According to DFT (r2SCAN), SrSiTeO6 in P312 has a √⟨u_c²⟩ of O at 298 K of 0.084 Å and a √⟨u_⊥c²⟩ of O at 298 K of 0.075 Å.
According to r²SCAN+U, monoclinic CuNi2(PO4)2 in P21/c, monoclinic has an RMS atomic displacement (Cu, a axis, 298 K) of 0.068 Å, an rms displacement of Cu along the b axis at 298 K of 0.076 Å, a √⟨u_c²⟩ of Cu at 298 K of 0.096 Å, an RMS atomic displacement (Ni, a axis, 298 K) of 0.085 Å, an rms displacement of Ni along the b axis at 298 K of 0.067 Å and a √⟨u_c²⟩ of Ni at 298 K of 0.076 Å.
According to r²SCAN+U, CdZnCo2F8 in Cmmm has an RMS atomic displacement (Co, a axis, 298 K) of 0.092 Å, an rms displacement of Co along the b axis at 298 K of 0.094 Å, a √⟨u_c²⟩ of Co at 298 K of 0.076 Å, an RMS atomic displacement (F, a axis, 298 K) of 0.137 Å, an rms displacement of F along the b axis at 298 K of 0.130 Å and a √⟨u_c²⟩ of F at 298 K of 0.097 Å.
At the r²SCAN+U level, trigonal FeGaTeO6 in P-31c, trigonal shows a √⟨u_c²⟩ of O at 298 K of 0.070 Å and a √⟨u_⊥c²⟩ of O at 298 K of 0.067 Å.
According to DFT (r2SCAN), Sr4AlRuO8 in Cmmm has an RMS atomic displacement (Ru, a axis, 298 K) of 0.050 Å, an rms displacement of Ru along the b axis at 298 K of 0.055 Å, a √⟨u_c²⟩ of Ru at 298 K of 0.050 Å, an RMS atomic displacement (O, a axis, 298 K) of 0.082 Å, an rms displacement of O along the b axis at 298 K of 0.078 Å and a √⟨u_c²⟩ of O at 298 K of 0.082 Å.
At the r²SCAN+U level, triclinic ZnVO3 in P-1, triclinic shows an RMS atomic displacement (O, a axis, 298 K) of 0.077 Å, an rms displacement of O along the b axis at 298 K of 0.080 Å and a √⟨u_c²⟩ of O at 298 K of 0.079 Å.
According to DFT (r2SCAN), monoclinic Na2Cu(NO3)4 in P21/c, monoclinic has an RMS atomic displacement (N, a axis, 298 K) of 0.142 Å, an rms displacement of N along the b axis at 298 K of 0.132 Å, a √⟨u_c²⟩ of N at 298 K of 0.144 Å, an RMS atomic displacement (O, a axis, 298 K) of 0.179 Å, an rms displacement of O along the b axis at 298 K of 0.162 Å and a √⟨u_c²⟩ of O at 298 K of 0.175 Å.
At the r²SCAN+U level, Mg6ZnVO8 in P4/mmm shows a √⟨u_c²⟩ of Mg at 298 K of 0.064 Å, a √⟨u_⊥c²⟩ of Mg at 298 K of 0.065 Å, a √⟨u_c²⟩ of Zn at 298 K of 0.070 Å, a √⟨u_⊥c²⟩ of Zn at 298 K of 0.067 Å, a √⟨u_c²⟩ of V at 298 K of 0.054 Å and a √⟨u_⊥c²⟩ of V at 298 K of 0.054 Å.
At the DFT (r2SCAN) level, tetragonal SrRuO4 in I41/a, tetragonal shows a √⟨u_c²⟩ of Sr at 298 K of 0.092 Å, a √⟨u_⊥c²⟩ of Sr at 298 K of 0.100 Å, a √⟨u_c²⟩ of Ru at 298 K of 0.111 Å, a √⟨u_⊥c²⟩ of Ru at 298 K of 0.089 Å, a √⟨u_c²⟩ of O at 298 K of 0.119 Å and a √⟨u_⊥c²⟩ of O at 298 K of 0.124 Å.
According to DFT (r2SCAN), CaZnGe2N4 in I-4 has a √⟨u_c²⟩ of Ca at 298 K of 0.140 Å, a √⟨u_⊥c²⟩ of Ca at 298 K of 0.072 Å, a √⟨u_c²⟩ of Zn at 298 K of 0.087 Å, a √⟨u_⊥c²⟩ of Zn at 298 K of 0.084 Å, a √⟨u_c²⟩ of Ge at 298 K of 0.067 Å and a √⟨u_⊥c²⟩ of Ge at 298 K of 0.062 Å.
At the r²SCAN+rVV10 level, SrLaAgTe2Se in Cmcm shows an RMS atomic displacement (La, a axis, 298 K) of 0.088 Å, an rms displacement of La along the b axis at 298 K of 0.107 Å, a √⟨u_c²⟩ of La at 298 K of 0.094 Å, an RMS atomic displacement (Te, a axis, 298 K) of 0.101 Å, an rms displacement of Te along the b axis at 298 K of 0.099 Å and a √⟨u_c²⟩ of Te at 298 K of 0.111 Å.
At the r²SCAN+rVV10 level, orthorhombic Cd2SnAs4 in Pnma, orthorhombic shows an RMS atomic displacement (As, a axis, 298 K) of 0.112 Å, an rms displacement of As along the b axis at 298 K of 0.109 Å and a √⟨u_c²⟩ of As at 298 K of 0.111 Å.
According to DFT (r2SCAN), ZrGe2 in Cmcm has an RMS atomic displacement (Zr, a axis, 298 K) of 0.062 Å, an rms displacement of Zr along the b axis at 298 K of 0.064 Å, a √⟨u_c²⟩ of Zr at 298 K of 0.062 Å, an RMS atomic displacement (Ge, a axis, 298 K) of 0.071 Å, an rms displacement of Ge along the b axis at 298 K of 0.080 Å and a √⟨u_c²⟩ of Ge at 298 K of 0.068 Å.
At the DFT (r2SCAN) level, tetragonal Ga2GeS in I-42d, tetragonal shows a √⟨u_c²⟩ of Ga at 298 K of 0.101 Å, a √⟨u_⊥c²⟩ of Ga at 298 K of 0.101 Å, a √⟨u_c²⟩ of Ge at 298 K of 0.094 Å, a √⟨u_⊥c²⟩ of Ge at 298 K of 0.094 Å, a √⟨u_c²⟩ of S at 298 K of 0.091 Å and a √⟨u_⊥c²⟩ of S at 298 K of 0.090 Å.
At the r²SCAN+rVV10 level, rhombohedral MnGe2Te4 in R-3m, rhombohedral shows a √⟨u_c²⟩ of Mn at 298 K of 0.108 Å, a √⟨u_⊥c²⟩ of Mn at 298 K of 0.105 Å, a √⟨u_c²⟩ of Ge at 298 K of 0.129 Å, a √⟨u_⊥c²⟩ of Ge at 298 K of 0.118 Å, a √⟨u_c²⟩ of Te at 298 K of 0.117 Å and a √⟨u_⊥c²⟩ of Te at 298 K of 0.108 Å.
According to DFT (r2SCAN), trigonal BiB2O4(OH) in P31, trigonal has a √⟨u_c²⟩ of O at 298 K of 0.096 Å and a √⟨u_⊥c²⟩ of O at 298 K of 0.091 Å.
According to DFT (r2SCAN), orthorhombic CaLu2O4 in Pnma, orthorhombic has an RMS atomic displacement (O, a axis, 298 K) of 0.088 Å, an rms displacement of O along the b axis at 298 K of 0.074 Å and a √⟨u_c²⟩ of O at 298 K of 0.080 Å.
According to r²SCAN+rVV10, AgRh2F12 in P-1 has an RMS atomic displacement (F, a axis, 298 K) of 0.168 Å, an rms displacement of F along the b axis at 298 K of 0.172 Å and a √⟨u_c²⟩ of F at 298 K of 0.166 Å.
According to DFT (r2SCAN), Ni2SeS in Cmm2 has an RMS atomic displacement (S, a axis, 298 K) of 0.105 Å, an rms displacement of S along the b axis at 298 K of 0.108 Å and a √⟨u_c²⟩ of S at 298 K of 0.107 Å.
At the r²SCAN+U level, double perovskite NiMnIn2O6 shows an RMS atomic displacement (Ni, a axis, 298 K) of 0.062 Å, an rms displacement of Ni along the b axis at 298 K of 0.059 Å, a √⟨u_c²⟩ of Ni at 298 K of 0.061 Å, an RMS atomic displacement (Mn, a axis, 298 K) of 0.055 Å, an rms displacement of Mn along the b axis at 298 K of 0.054 Å and a √⟨u_c²⟩ of Mn at 298 K of 0.057 Å.
According to DFT (r2SCAN), triclinic Na2HPO4·H2O in P-1, triclinic has an RMS atomic displacement (P, a axis, 298 K) of 0.094 Å, an rms displacement of P along the b axis at 298 K of 0.096 Å, a √⟨u_c²⟩ of P at 298 K of 0.097 Å, an RMS atomic displacement (O, a axis, 298 K) of 0.124 Å, an rms displacement of O along the b axis at 298 K of 0.122 Å and a √⟨u_c²⟩ of O at 298 K of 0.127 Å.
At the r²SCAN+U level, Sr3Fe3NbSi2O14 in P321 shows a √⟨u_c²⟩ of Sr at 298 K of 0.091 Å, a √⟨u_⊥c²⟩ of Sr at 298 K of 0.098 Å, a √⟨u_c²⟩ of Fe at 298 K of 0.083 Å, a √⟨u_⊥c²⟩ of Fe at 298 K of 0.089 Å, a √⟨u_c²⟩ of Nb at 298 K of 0.071 Å and a √⟨u_⊥c²⟩ of Nb at 298 K of 0.092 Å.
According to DFT (r2SCAN), HoPt2In in P63/mmc has a √⟨u_c²⟩ of Ho at 298 K of 0.075 Å, a √⟨u_⊥c²⟩ of Ho at 298 K of 0.082 Å, a √⟨u_c²⟩ of Pt at 298 K of 0.084 Å, a √⟨u_⊥c²⟩ of Pt at 298 K of 0.083 Å, a √⟨u_c²⟩ of In at 298 K of 0.105 Å and a √⟨u_⊥c²⟩ of In at 298 K of 0.077 Å.
At the r²SCAN+U level, melilite-type Eu2MnSi2O7 shows a √⟨u_c²⟩ of Eu at 298 K of 0.091 Å, a √⟨u_⊥c²⟩ of Eu at 298 K of 0.097 Å, a √⟨u_c²⟩ of Mn at 298 K of 0.103 Å, a √⟨u_⊥c²⟩ of Mn at 298 K of 0.083 Å, a √⟨u_c²⟩ of Si at 298 K of 0.071 Å and a √⟨u_⊥c²⟩ of Si at 298 K of 0.081 Å.